Computed values

With LDA, we obtain for α-calcium fluoride a cell volume (12 atoms) of 150.9 Å³.

Calculations on orthorhombic Nb6MoPd (No. 47) with PET-OMAD-S (machine-learned potential) yield a conventional cell volume of 135.0 Å³ and a number of formula units Z of 1.

With PBE, we obtain for tetragonal ZrTi3O8 (No. 121) a unit cell volume (24 atoms) of 253.4 Å³.

With PET-MAD-S 1.6 (machine-learned potential), we obtain for tetragonal Ba4Sr (No. 87) a unit cell volume (10 atoms) of 612.5 Å³.